KLi3 [Fm-3m, no. 225] by SCAN → unit cell volume 529.6 Å³, number of atoms in the cell 16, volume per atom 33.10 Å³
CuSiO3 [Pmma, no. 51] by r2SCAN+U → unit cell volume (Z = 2) 115.6 Å³
Th2Mn2Co15 [R-3m, no. 166] by r2SCAN meta-GGA → unit cell volume (hexagonal axes, 57 atoms) 751.3 Å³
Ge3Sn3N8 [C2, no. 5] by DFT (PBE) → unit cell volume 374.9 Å³, number of formula units Z 2
LaInZnSn [Pmmm] by r2SCAN+SOC → unit cell volume (4 atoms) 101.7 Å³
MnPtNi2 [C2/m, no. 12] by r2SCAN+rVV10 → unit cell volume (Z = 2) 99.24 Å³
YNiPb [Pnma, no. 62] by r2SCAN meta-GGA → unit cell volume 253.1 Å³, number of atoms in the cell 12, volume per atom 21.09 Å³
Rb2CaI3Cl [Immm, no. 71] by DFT-LDA → unit cell volume 550.5 Å³, number of formula units Z 2